{"formula": "ZnCr2O4", "sg": "Fd-3m", "xc": "BEEF-vdW", "remark": "in its own antiferromagnetic order", "net moment [μB/atom]": 0.0}
{"formula": "magnesium iron indium nitride Mg3FeInN4", "sg": "#20", "xc": "r2SCAN meta-GGA", "net moment [μB/atom]": 0.0}